Simulation summary

| formula | symmetry | method | result | experimental value |
|---|---|---|---|---|
| MgZr3O | Cmcm | r²SCAN | elastic shear modulus 68 GPa; Young's modulus E 168 GPa | - |
| SrCa3Rh | P-1 | r²SCAN | elastic shear modulus 11.2 GPa; Young's modulus E 28.4 GPa; Poisson's coefficient ν 0.27; calculated density 2.87 g/cm3; K 20.0 GPa; universal elastic anisotropy (AU) 0.77 | - |
| CaY3Se4 | I4/mmm | r²SCAN | elastic shear modulus 41.3 GPa; Young's modulus E 105 GPa; Poisson's coefficient ν 0.27; calculated density 5.34 g/cm3; K 76.1 GPa; universal elastic anisotropy (AU) 1.9 | - |
| Nb14WPd | Cmmm | r²SCAN | elastic shear modulus 47.5 GPa; Young's modulus E 131 GPa; Poisson's coefficient ν 0.38; calculated density 9.37 g/cm3; K 185 GPa; universal elastic anisotropy (AU) 0.59 | - |
| rock-salt rubidium bromide | - | r2SCAN+rVV10 | elastic shear modulus 7.5 GPa; Young's modulus E 19.3 GPa; Poisson's coefficient ν 0.30; calculated density 3.42 g/cm3; K 15.8 GPa; universal elastic anisotropy (AU) 3.9 | shear modulus 6.5 GPa (298 K, Hill average of single-crystal elastic constants, ultrasonic), Young's modulus 16.71 GPa (NaCl structure, polycrystal, 298 K, Voigt-Reuss-Hill average of single-crystal constants, from single-crystal elastic constants), Poisson's ratio 0.297 (rock salt, single crystal, 300 K, Hill average of measured single-crystal constants, ultrasonic pulse), density 3.364 g/cm³ (single crystal, 260 K), bulk modulus 13 GPa (rocksalt, 293 K) |
| LaNiPtZn | R3m | r²SCAN | elastic shear modulus 32.1 GPa; Young's modulus E 86.1 GPa; Poisson's coefficient ν 0.34; calculated density 9.73 g/cm3; K 90.7 GPa; universal elastic anisotropy (AU) 0.46 | - |
| YAu6Si2 | P4/mmm | r²SCAN | elastic shear modulus 24.5 GPa; Young's modulus E 69.1 GPa; Poisson's coefficient ν 0.41; calculated density 13.6 g/cm3; K 128 GPa; universal elastic anisotropy (AU) 1.7 | - |
| Sr3Ta2O8 | C2/c | r²SCAN | elastic shear modulus 39.2 GPa; Young's modulus E 103 GPa; Poisson's coefficient ν 0.32; calculated density 6.28 g/cm3; K 91.7 GPa; universal elastic anisotropy (AU) 0.73 | - |
| CsTlO2 | R-3m | r2SCAN+rVV10 | elastic shear modulus 27 GPa; Young's modulus E 74 GPa | - |
| Cd2TeSe | P-4m2 | r2SCAN+rVV10 | elastic shear modulus 13.8 GPa; Young's modulus E 37.7 GPa; Poisson's coefficient ν 0.37; calculated density 5.71 g/cm3; K 47.9 GPa; universal elastic anisotropy (AU) 1.1 | - |
| laurionite-type barium hydroxychloride | - | r²SCAN | elastic shear modulus 13.4 GPa; Young's modulus E 36.3 GPa; Poisson's coefficient ν 0.35; calculated density 4.34 g/cm3; K 39.0 GPa; universal elastic anisotropy (AU) 5.9 | - |
| Cd3BeSe4 | I-42m | r²SCAN | elastic shear modulus 21 GPa; Young's modulus E 57 GPa | - |